With vdW-DF, we obtain for cubic SZO a volume of the unit cell (5 atoms) of 74.95 Å³.

Calculations on ZnV7O16 [Pm] with r²SCAN yield a volume of the unit cell of 272.6 Å³ and a number of formula units Z of 1.